Simulation summary

Task: estimate the r2SCAN meta-GGA result for HoPS<sub>4</sub> (holmium thiophosphate) [#142].
Answer: mean atomic volume 22.6 Å3/atom